When tetragonal FK3O4Se (I4/mcm) is calculated with DFT (r2SCAN), the phonon entropy at 50 K is 35.1 J/(mol K), the phonon entropy at 100 K is 99.9 J/(mol K), the phonon entropy at 200 K is 199.8 J/(mol K), the phonon entropy at 298 K is 270.0 J/(mol K), the phonon entropy at 600 K is 409.5 J/(mol K) and the phonon entropy at 1000 K is 519.3 J/(mol K).
When trigonal In2Mg2Se5 (P-3m1) is calculated with r2SCAN+rVV10, the phonon entropy at 50 K is 50.4 J/(mol K), the phonon entropy at 100 K is 131.4 J/(mol K), the phonon entropy at 200 K is 255.6 J/(mol K), the phonon entropy at 298 K is 338.4 J/(mol K), the phonon entropy at 600 K is 490.5 J/(mol K) and the phonon entropy at 1000 K is 604.8 J/(mol K).
We ran DFT (r2SCAN) on orthorhombic IrPSe (Pca2_1) and found that its phonon entropy at 50 K is 3.6 J/(mol K), its phonon entropy at 100 K is 17.7 J/(mol K), its phonon entropy at 200 K is 48.6 J/(mol K), its phonon entropy at 298 K is 72.9 J/(mol K), its phonon entropy at 600 K is 121.5 J/(mol K) and its phonon entropy at 1000 K is 158.7 J/(mol K).
When monoclinic Ca2MnO6Rh (P2_1/m) is calculated with r2SCAN+U, the phonon entropy at 50 K is 6 J/(mol K), the phonon entropy at 100 K is 34 J/(mol K), the phonon entropy at 200 K is 112 J/(mol K), the phonon entropy at 298 K is 183 J/(mol K), the phonon entropy at 600 K is 336 J/(mol K) and the phonon entropy at 1000 K is 458 J/(mol K).